Computed values

Calculations on Zn₃Ni₂Si [Fd3̄m, No. 227] with r2SCAN yield a volume of the unit cell of 1188 Å³ and a number of formula units Z of 16. Calculations on Zr₂Ta₄InC₄Bi [P3m1, No. 156] with r2SCAN yield a unit-cell volume (Z = 1) of 189.8 Å³ and a volume per atom of 15.82 Å³. Calculations on PdNiMgSrSi₂ [Cm, No. 8] with PET-OMat-S (machine-learned potential) yield a cell volume of 225.0 Å³ and a number of atoms in the cell of 12. With SevenNet-0 (machine-learned potential), we obtain for AlGaInN₃ [P3m1, No. 156] a volume of the conventional unit cell (Z = 1) of 76.55 Å³. With r²SCAN+rVV10, we obtain for CuAuI4 [P42/mcm] a conventional cell volume of 453.1 Å³, a number of atoms in the cell of 12 and a volume per atom of 37.76 Å³. Calculations on ZnTi₃ [Pm3̄m, No. 221] with MACE-MPA-0 (machine-learned potential) yield a conventional cell volume of 64.63 Å³ and a number of atoms in the cell of 4. With SevenNet-l3i5 (machine-learned potential), we obtain for hexagonal Pd₂Ge a unit-cell volume of 139.6 Å³ and a number of formula units Z of 3. Calculations on AuScTe2 [I-42d] with PBEsol yield a volume of the conventional unit cell (Z = 4) of 512.8 Å³. With r2SCAN, we obtain for CoRh(BO3)2 [R-3] a conventional cell volume (hexagonal axes) of 251.7 Å³ and a number of formula units Z of 3. With r²SCAN+rVV10, we obtain for Pt₃Gd₅Li₃Te₉ [P31m, No. 157] a cell volume V (Z = 1) of 562.6 Å³. Calculations on pyrite-type CdS₂ with r²SCAN+rVV10 yield a unit cell volume (12 atoms) of 251.6 Å³ and a volume per atom of 20.97 Å³. Calculations on ZnHg₂Mg₂Se₅ [R3m, No. 160] with r2SCAN yield a unit cell volume (hexagonal axes) of 805.6 Å³ and a number of formula units Z of 3. Calculations on TaSi4GeC4 [Cm] with GFN1-xTB (tight binding) yield a unit-cell volume of 268.5 Å³ and a number of formula units Z of 2. Calculations on orthorhombic BeSiN₂ [Pna2₁, No. 33] with r²SCAN+rVV10 yield a conventional cell volume (16 atoms) of 133.0 Å³ and a volume per atom of 8.310 Å³. Calculations on Sn₃HfS₂Se₆ [P3m1, No. 156] with PBE+D3(BJ) yield a volume of the unit cell (Z = 1) of 294.9 Å³. Calculations on Al₂Y₆N [Fm3̄m, No. 225] with PBEsol yield a unit cell volume (Z = 4) of 854.9 Å³. With PET-OMAD-S (machine-learned potential), we obtain for CuNaBrI [P3m1, No. 156] a conventional cell volume (4 atoms) of 120.6 Å³ and a volume per atom of 30.15 Å³. With PET-OMAD-S (machine-learned potential), we obtain for B2 TlLa a unit cell volume of 59.58 Å³ and a number of atoms in the cell of 2. Calculations on PbZnTe2 [P63mc] with r²SCAN+rVV10 yield a unit cell volume of 261.0 Å³ and a number of formula units Z of 2. Calculations on TiZrPb₂O₆ [Amm2, No. 38] with SevenNet-l3i5 (machine-learned potential) yield a unit cell volume of 289.8 Å³, a number of atoms in the cell of 20 and a volume per atom of 14.49 Å³. With PBEsol, we obtain for Sn₃SiO₈ [R3̄, No. 148] a unit cell volume (hexagonal axes) of 363.4 Å³, a number of formula units Z of 3 and a volume per atom of 10.09 Å³. With r²SCAN+rVV10, we obtain for CuVP2Se6 [P1] a unit cell volume of 226.7 Å³ and a number of atoms in the cell of 10. Calculations on AlGaZnO4 [R3m] with PBEsol yield a conventional cell volume (hexagonal axes, Z = 3) of 217.2 Å³ and a volume per atom of 10.34 Å³. With r²SCAN+D3(BJ), we obtain for C₆H₁₈BGaO [P2₁/c, No. 14] (remark: doubtful: the cell isn't fully relaxed) a unit-cell volume (108 atoms) of 913.6 Å³. Calculations on Pb3STe2 [I4/mmm] with PET-MAD-S 1.6 (machine-learned potential) yield a unit cell volume of 388.9 Å³, a number of atoms in the cell of 12 and a volume per atom of 32.41 Å³. Calculations on AuSm₃O₆ [P1̄, No. 2] with r²SCANh yield a volume of the unit cell (10 atoms) of 143.7 Å³ and a volume per atom of 14.37 Å³. Calculations on CsCl-type AlIr with PBEsol yield a volume of the conventional unit cell of 26.81 Å³, a number of formula units Z of 1 and a volume per atom of 13.41 Å³. Calculations on LiTlI₂ [P4/mmm, No. 123] with RPBE yield a unit-cell volume of 147.9 Å³ and a number of formula units Z of 1. With r2SCAN, we obtain for RbClF₆ [R3̄m, No. 166] (remark: doubtful: two programs disagree under PBEsol) a cell volume (hexagonal axes, Z = 3) of 376.6 Å³. With rev-vdW-DF2, we obtain for 2H-WSeS [P6₃mc, No. 186] a unit cell volume of 115.4 Å³ and a number of atoms in the cell of 6. With revPBE, we obtain for perovskite ScGdO₃ a volume of the unit cell of 260.2 Å³ and a number of atoms in the cell of 20. Calculations on SnCd₄SiO₈ [P3m1, No. 156] with HSE06 yield a volume of the unit cell of 200.1 Å³ and a number of formula units Z of 1.